Within r2SCAN, monazite-type praseodymium orthophosphate is found to have a maximum polar-mode LO frequency ωLO of 1172 cm⁻¹.

amorphous silicon zinc oxide (Si0.65Zn0.35O1.65) was studied in r2SCAN+rVV10 (remark: a learned potential made the glass), where its density equals 3.028 g/cm3, its Young's modulus E equals 63.579 GPa, its average cation coordination number equals 3.982, its mean bond distance equals 1.743 Å and its ΔEf equals -2.585 eV/atom.

tetragonal MgZr2Sn (I4/mmm) was studied in r2SCAN, where its real permittivity ε′ at 633 nm equals 4.7 and its ε2 at 633 nm equals 18.

orthorhombic NbMnFe (Imma) was studied in r2SCAN, where its largest Mn–ligand distance in the first coordination shell equals 2.377 Å.

C26H20Mn2N4O12P2 (P-1) was studied in r2SCAN+rVV10 shifted to the HSE06 gap, where its E_onset (direct absorption, α = 1/μm) equals 4.31 eV, its calculated absorption onset relative to the band gap equals 1.43 eV, its E_onset (direct absorption, α = 10/μm) equals 4.75 eV, its optical absorption coefficient for vertical transitions at a wavelength of 589 nm equals 0.00 per μm and its limiting efficiency of a 0.5-micrometre-thick solar cell based on the direct absorption spectrum equals 1.5 %.

A vacancy on the P sublattice (V_{P}) in chalcopyrite magnesium silicon phosphide was studied in HSE06 (remark: further charges may be stable), where its (3+/+) level relative to the valence band maximum equals 0.37 eV, its (3+/+) level's depth below the conduction band minimum equals 1.63 eV, its (+/0) level relative to the valence band maximum equals 1.13 eV, its (+/0) level's depth below the conduction band minimum equals 0.87 eV, its (0/-) level relative to the valence band maximum equals 1.51 eV and its (0/-) level's depth below the conduction band minimum equals 0.49 eV.

Within r2SCAN+rVV10, Mo5Ge3(101) (I4/mcm) on B4C(010) (Cm) (remark: this method failed a lab check: work of separation) is found to have a separation work of 3.77 J m-2.

Sr migration by the vacancy mechanism in alpha-SrSiO3 (C2/c) (charge: 2, path: the easiest) was studied in HSE06 on a learned potential's paths, where its migration energy barrier equals 1.48 eV.